[r2SCAN meta-GGA] LiTbS2 [R-3m]: ΔE_f = -2.12 eV per atom
[r2SCAN meta-GGA] PdAl2O4 [P-1]: ΔE_f = -2.35 eV per atom
[r2SCAN+rVV10] Ba4Sb3 [I-43d]: ΔE_f = -1.28 eV per atom
[r2SCAN+rVV10] Rb2Ce2MgSe6 [C2/m]: ΔE_f = -1.68 eV per atom
[r2SCAN+rVV10] C15H10ClNOS2 [P-1]: ΔE_f = -0.05 eV per atom
[r2SCAN+U] Li2CoRh2O6 [C2/m]: ΔE_f = -1.41 eV per atom
[r2SCAN meta-GGA] zinc-blende BP [F-43m]: ΔE_f = -0.49 eV per atom; vs experiment: formation enthalpy -27.6 kcal/mol (cubic, 298 K)
[r2SCAN+U] Sr3Ca5Mn8O21 [P1]: ΔE_f = -2.53 eV per atom
[DFT (PBEsol)] La2TaNbO8 [C2]: ΔE_f = -3.30 eV per atom
[r2SCAN meta-GGA] SrAg5 [P6/mmm]: ΔE_f = -0.18 eV per atom
[r2SCAN meta-GGA] IrVO5 [C2/c]: ΔE_f = -1.59 eV per atom
[MS2] MgIrAgAl [F-43m]: ΔE_f = -0.36 eV per atom
[r2SCAN meta-GGA] TlNiPuS3 [Cmcm]: ΔE_f = -1.18 eV per atom
[r2SCAN+rVV10] RuNiAl2 [P4/mmm]: ΔE_f = -0.73 eV per atom
[r2SCAN meta-GGA] RuGe2 [C2/m]: ΔE_f = -0.18 eV per atom
[DFT-LDA] TiPtCuAu [I-4m2] (remark: doubtful: it includes the strain energy of another functional's geometry): ΔE_f = -0.45 eV per atom
[r2SCAN meta-GGA] HfTi3C2As2 [P3m1]: ΔE_f = -1.05 eV per atom
[r2SCAN+rVV10] NiSi2Sb [P3m1]: ΔE_f = -0.23 eV per atom
[r2SCAN meta-GGA] Sc4MgPtCu2 [R-3m]: ΔE_f = -0.48 eV per atom
[rev-vdW-DF2] Bi4Te5S [R-3m]: ΔE_f = -0.26 eV per atom
[r2SCAN meta-GGA] hollandite KV4O8: ΔE_f = -2.62 eV per atom
[TPSS] YV2Al4 [I4/mmm]: ΔE_f = -0.36 eV per atom
[r2SCAN meta-GGA] FeRu3Al4 [I4/mmm]: ΔE_f = -0.63 eV per atom
[r2SCAN meta-GGA] AuAs3 [Pmm2]: ΔE_f = 0.09 eV per atom